ReAlSi in P4/nmm | DFT (r2SCAN) | d_NN(Re–Si): 2.53 angstrom | d_NN(Al–Si): 2.62 angstrom
Zn3GaRhO6 in R3m | DFT (r2SCAN) | d_NN(Ga–O): 1.86 angstrom | d_NN(Zn–O): 1.95 angstrom | d_NN(Rh–O): 2.08 angstrom